Calculated properties

Within PET-OMat-S (machine-learned potential), Mg3PtAl3Si2 (space group P-62m) is found to have a cell volume (Z = 1) of 157.2 Å³ and a volume per atom of 17.47 Å³.

Au2S3Se3Sr2Y2 (space group Pm, no. 6) was studied in r2SCAN, where its cell volume equals 302.4 Å³, its number of atoms in the cell equals 12 and its volume per atom equals 25.20 Å³.

O6SnTi2 (space group Pbcn, no. 60) was studied in r²SCAN+rVV10, where its cell volume (Z = 4) equals 384.1 Å³.

Within r2SCAN, Ir4MnRh (space group C2/m, no. 12) is found to have a cell volume (Z = 2) of 167.5 Å³ and a volume per atom of 13.96 Å³.

Mo3Ir (space group Pm-3n) was studied in PBEsol, where its cell volume equals 120.6 Å³ and its number of formula units Z equals 2.

Within PBEsol, CuGdInO4 (space group I4mm, no. 107) is found to have a cell volume (Z = 2) of 168.3 Å³.

Within r2SCAN, Be3LiNaO4 (space group I4/m, no. 87) is found to have a cell volume (Z = 8) of 566.6 Å³ and a volume per atom of 7.870 Å³.

lanthanum tungsten nitride (space group C2/c, no. 15) was studied in HSE06, where its cell volume equals 663.2 Å³ and its number of formula units Z equals 8.